## RhTe2 on ZnO(0001)
r²SCAN results
interfacial energy per unit area (γ_int): 1.12 J/m²

## InGaAs₂(110) with a Pd overlayer
r²SCAN results
interfacial energy per unit area (γ_int): -1.35 J/m²

## GaN(000-1) with a Sb overlayer
r²SCAN results
interfacial energy per unit area (γ_int): 1.26 J/m²

## InGaP₂(001) with a CoSi overlayer
r²SCAN results
interfacial energy per unit area (γ_int): 1.71 J/m²